[r²SCAN+U ΔSCF, scaled to measurement] RbSrBO3 [No. 198]: estimated energy of Ce³⁺'s lowest 4f-5d absorption = 2.89 eV
[r²SCAN+U ΔSCF, scaled to measurement] Sr3Al2O6 [No. 148]: estimated energy of Ce³⁺'s lowest 4f-5d absorption = 3.10 eV